compound  symmetry  method  elastic constant C44 [GPa]  elastic constant C55 [GPa]  elastic constant C66 [GPa]
Ba6Mg5Zn  Cmmm  r2SCAN meta-GGA  17.2  17.3  4.0